Ga2 Ir1 La1 Ni1 (space group I-4m2, no. 119) by r2SCAN meta-GGA -> formation energy -0.7 eV atom⁻¹
Cu1 Mo1 O4 (space group Cmcm, no. 63) by r²SCAN+U -> mean atoms-in-molecules (AIM) charge on Cu 1.33 e, mean atoms-in-molecules (AIM) charge on Mo 2.73 e, mean atoms-in-molecules (AIM) charge on O -1.02 e
Nd1 Rb1 Te2 (space group R-3m, no. 166), n-type carriers by HSE06 hybrid DFT -> Seebeck coefficient α for a doping density of 1e+18/cm³ at 900 K -673 μV/K, Seebeck coefficient α for a doping density of 1e+19/cm³ at 900 K -475 μV/K, Seebeck coefficient α for a doping density of 1e+20/cm³ at 900 K -281 μV/K, Seebeck coefficient α for a doping density of 1e+21/cm³ at 900 K -114 μV/K
beta-YSF by r2SCAN meta-GGA -> pressure derivative of the band gap -3.9 meV/GPa, calculated dE_g/d ln V 0.35 eV, calculated logarithmic volume derivative of the minimum direct bandgap -0.07 eV, bulk modulus B 89.9 GPa